Computed values

| Formula | Symmetry | Functional | Result |
|---|---|---|---|
| calcium monoaluminate (CaAl<sub>2</sub>O<sub>4</sub>) | P2<sub>1</sub>/c | r²SCAN | Fröhlich α (electrons) 2.60; conduction-band polaron binding energy 161 meV; m*<sub>pol</sub> (electron) 0.73 mₑ; average LO phonon energy 60 meV |
| IrPS | P2<sub>1</sub>3 | r²SCAN | Fröhlich α (electrons) 0.161; conduction-band polaron binding energy 7.9 meV; m*<sub>pol</sub> (electron) 0.58 mₑ; valence-band Fröhlich constant 0.171; hole-polaron binding energy E<sub>b</sub> 8.4 meV; polaron-renormalized hole effective mass 0.63 mₑ |
| hexagonal zinc thioindate | P-3m1 | r2SCAN+rVV10 and r2SCAN | Fröhlich α (electrons) 0.671; conduction-band polaron binding energy 22 meV; m*<sub>pol</sub> (electron) 0.25 mₑ |
| niobium oxydibromide (NbOBr<sub>2</sub>) | C2 | r2SCAN+rVV10 and r2SCAN | Fröhlich α (electrons) 1.94; conduction-band polaron binding energy 90 meV; m*<sub>pol</sub> (electron) 1.7 mₑ; valence-band Fröhlich constant 5.31; average LO phonon energy 49 meV |
| BaMg<sub>5</sub>As<sub>4</sub> | P-3m1 | r²SCAN | Fröhlich α (electrons) 1.11; conduction-band polaron binding energy 31 meV; m*<sub>pol</sub> (electron) 0.57 mₑ; valence-band Fröhlich constant 0.962; hole-polaron binding energy E<sub>b</sub> 26 meV; polaron-renormalized hole effective mass 0.37 mₑ |
| Bi12GeO20 | I23 | r²SCAN | Fröhlich α (electrons) 2.63; conduction-band polaron binding energy 124 meV; valence-band Fröhlich constant 2.94; hole-polaron binding energy E<sub>b</sub> 139 meV; polaron-renormalized hole effective mass 2.5 mₑ; average LO phonon energy 46 meV |
| SrBi2O4 | R-3m | r2SCAN+rVV10 and r2SCAN | Fröhlich α (electrons) 3.31; conduction-band polaron binding energy 169 meV; m*<sub>pol</sub> (electron) 4.0 mₑ |
| ScGaO3 | P63/mmc | r²SCAN | Fröhlich α (electrons) 1.72; conduction-band polaron binding energy 127 meV; m*<sub>pol</sub> (electron) 0.55 mₑ; valence-band Fröhlich constant 2.97; hole-polaron binding energy E<sub>b</sub> 223 meV; polaron-renormalized hole effective mass 2.2 mₑ |